Calculated properties

compound & space group & theory & result \\
\hline
MgCo$_4$Zn$_8$ & I4/mmm, no. 139 & r2SCAN+SOC & m$_L$(Co) with spins along the c direction 0.055 Bohr magnetons; μ$_{orb}$ of Co (spins ∥ a) 0.069 Bohr magnetons \\
VMnFe2 & F-43m & r2SCAN+SOC & μ$_{orb}$ of V (spins ∥ a) -0.025 Bohr magnetons; μ$_{orb}$ of Mn (spins ∥ a) 0.009 Bohr magnetons \\